compound, space group, system, method, remark, result
BiZn2VO6, "P-1, #2", substitutional Si on the vanadium site, r2SCAN with HSE06 band edges, further charges may be stable, "ZPL position for electron capture by a center of charge 0 3.11 eV; E_rel (e⁻ capture at q = 0) 0.83 eV; ⟨ħω⟩ (e⁻ capture, initial q = 0) 45 meV; S (Huang–Rhys, lower bound) for e⁻ capture at q = 0 18.5; classical barrier height E_b for radiationless electron capture at defect charge 0 1.57 eV; E_em (radiative e⁻ capture, initial charge 0) 2.28 eV"
BaAl(BO3)F2 (barium aluminum borate difluoride), "P-62c, #190", substitutional Mg on the Al site, r2SCAN with HSE06 band edges, -, "ZPL position for electron capture by a center of charge 0 6.09 eV; E_rel (e⁻ capture at q = 0) 1.58 eV; ⟨ħω⟩ (e⁻ capture, initial q = 0) 84 meV; S (Huang–Rhys, lower bound) for e⁻ capture at q = 0 18.8; classical barrier height E_b for radiationless electron capture at defect charge 0 3.23 eV; E_em (radiative e⁻ capture, initial charge 0) 4.52 eV"
β-trisilicon tetranitride, -, substitutional Ce on the Si site, DD-RSH-CAM, -, zero-phonon line (ZPL) for hole capture at q = -1 3.72 eV; Franck–Condon shift for hole capture at charge -1 0.86 eV; average phonon energy for hole capture in charge state -1 104 meV; Huang–Rhys factor (lower bound) for hole capture in the -1 charge state 8.3; classical hole capture barrier from the configuration coordinate diagram (initial charge -1) 2.39 eV; luminescence band maximum for radiative capture of a hole by the defect with charge -1 2.86 eV
2H-WS2, P63/mmc, Ti on W's site, r2SCAN+rVV10 with HSE06 band edges, -, "zero-phonon line (ZPL) for hole capture at q = -2 0.85 eV; Franck–Condon shift for hole capture at charge -2 0.01 eV; luminescence band maximum for radiative capture of a hole by the defect with charge -2 0.83 eV; PL FWHM (300 K, hole capture, initial charge -2) 0.06 eV"
Mg3(BO3)F3, P63/m, O on F's site, r2SCAN with HSE06 band edges, -, "ZPL position for electron capture by a center of charge 0 4.15 eV; E_rel (e⁻ capture at q = 0) 1.68 eV; ⟨ħω⟩ (e⁻ capture, initial q = 0) 68 meV; S (Huang–Rhys, lower bound) for e⁻ capture at q = 0 24.7; E_em (radiative e⁻ capture, initial charge 0) 2.47 eV"
wurtzite gallium(III) nitride, -, substitutional W on the Ga site, HSE, further charges may be stable, "ZPL position for electron capture by a center of charge +3 1.76 eV; E_rel (e⁻ capture at q = +3) 0.59 eV; ⟨ħω⟩ (e⁻ capture, initial q = +3) 92 meV; S (Huang–Rhys, lower bound) for e⁻ capture at q = +3 6.4; classical barrier height E_b for radiationless electron capture at defect charge +3 0.58 eV; E_em (radiative e⁻ capture, initial charge +3) 1.17 eV"
orthorhombic lanthanum yttriate, -, substitutional Zr on the Y site, r2SCAN with HSE06 band edges, further charges may be stable, zero-phonon line (ZPL) for hole capture at q = 0 5.26 eV; Franck–Condon shift for hole capture at charge 0 0.95 eV; average phonon energy for hole capture in charge state 0 65 meV; Huang–Rhys factor (lower bound) for hole capture in the 0 charge state 14.7; classical hole capture barrier from the configuration coordinate diagram (initial charge 0) 4.91 eV; luminescence band maximum for radiative capture of a hole by the defect with charge 0 4.31 eV
monoclinic GaAlO3, "C2/m, #12", substitutional Mg on the Ga site, DD-RSH-CAM, further charges may be stable, "ZPL position for electron capture by a center of charge 0 4.61 eV; E_rel (e⁻ capture at q = 0) 1.63 eV; ⟨ħω⟩ (e⁻ capture, initial q = 0) 68 meV; S (Huang–Rhys, lower bound) for e⁻ capture at q = 0 23.8; classical barrier height E_b for radiationless electron capture at defect charge 0 1.37 eV; E_em (radiative e⁻ capture, initial charge 0) 2.99 eV"
Ca5Al2P6, "Pbam, #55", "P-site vacancy, 4h site at (0.01, 0.41, 0.5)", r2SCAN with HSE06 band edges, further charges may be stable, zero-phonon line (ZPL) for hole capture at q = 0 0.66 eV; Franck–Condon shift for hole capture at charge 0 0.46 eV
In2Se3 (diindium triselenide), "Cc, #9", "substitutional Zn on the In site, 4a position with (x, y, z) = (0.03, 0.26, 0.5)", r2SCAN+rVV10 with HSE06 band edges, further charges may be stable, ZPL position for electron capture by a center of charge 0 1.26 eV
BaGa(BO3)F2, "P63/m, #176", Ga-site vacancy, r2SCAN with HSE06 band edges, -, "ZPL position for electron capture by a center of charge -2 3.97 eV; E_rel (e⁻ capture at q = -2) 1.07 eV; ⟨ħω⟩ (e⁻ capture, initial q = -2) 87 meV; classical barrier height E_b for radiationless electron capture at defect charge -2 1.96 eV; E_em (radiative e⁻ capture, initial charge -2) 2.90 eV; PL FWHM (300 K, electron capture, initial charge -2) 0.74 eV"
SrAs2O6, "P-31m, #162", substitutional F on the O site, r2SCAN with HSE06 band edges, further charges may be stable, zero-phonon line (ZPL) for hole capture at q = -1 4.39 eV; Franck–Condon shift for hole capture at charge -1 1.52 eV; average phonon energy for hole capture in charge state -1 58 meV; Huang–Rhys factor (lower bound) for hole capture in the -1 charge state 26.2; classical hole capture barrier from the configuration coordinate diagram (initial charge -1) 1.36 eV; luminescence band maximum for radiative capture of a hole by the defect with charge -1 2.87 eV
2H-tungsten(IV) selenide, -, substitutional Ni on the W site, r2SCAN+rVV10 with HSE06 band edges, further charges may be stable, "ZPL position for electron capture by a center of charge 0 0.85 eV; E_rel (e⁻ capture at q = 0) 0.06 eV; E_em (radiative e⁻ capture, initial charge 0) 0.79 eV; PL FWHM (300 K, electron capture, initial charge 0) 0.13 eV"
brannerite-type cadmium metavanadate, "C2/m, #12", Cd-site vacancy, r2SCAN with HSE06 band edges, -, "ZPL position for electron capture by a center of charge +3 2.93 eV; E_em (radiative e⁻ capture, initial charge +3) 1.24 eV; PL FWHM (300 K, electron capture, initial charge +3) 0.73 eV"
HoAsO4, I41/amd, Cl on O's site, r2SCAN with HSE06 band edges, -, zero-phonon line (ZPL) for hole capture at q = -1 3.36 eV; Franck–Condon shift for hole capture at charge -1 1.29 eV; average phonon energy for hole capture in charge state -1 59 meV; Huang–Rhys factor (lower bound) for hole capture in the -1 charge state 21.6; classical hole capture barrier from the configuration coordinate diagram (initial charge -1) 0.83 eV; luminescence band maximum for radiative capture of a hole by the defect with charge -1 2.07 eV
Al2GeSe, "I-42d, #122", substitutional vanadium on the Al site, r2SCAN with HSE06 band edges, -, zero-phonon line (ZPL) for hole capture at q = -1 1.56 eV; Franck–Condon shift for hole capture at charge -1 0.34 eV; average phonon energy for hole capture in charge state -1 19 meV; Huang–Rhys factor (lower bound) for hole capture in the -1 charge state 17.9; classical hole capture barrier from the configuration coordinate diagram (initial charge -1) 1.08 eV; luminescence band maximum for radiative capture of a hole by the defect with charge -1 1.21 eV